First-principles data

Formula; Symmetry; Method; Total magnetic moment per atom [μB/atom]
WAl4; Cm; DFT-LDA; 0.00
FrFe2S3; Cmcm; r2SCAN+rVV10; 0.00
rhombohedral VMgI₄; R3̄m; r2SCAN+rVV10; 0.50
tetragonal AgMgLa₂; P4/mmm; r2SCAN meta-GGA; 0.14
hexagonal AlTi₅Ge₃; P6₃/mcm; r2SCAN meta-GGA; 0.00
triclinic NaMo₂O₁₃P₃; P1̄; r2SCAN+U; 0.00
monoclinic USr₂Na₃S₆; C2/m; r2SCAN+rVV10; 0.00
monoclinic UTe₂Cl₂; C2/m; r2SCAN+rVV10; 0.00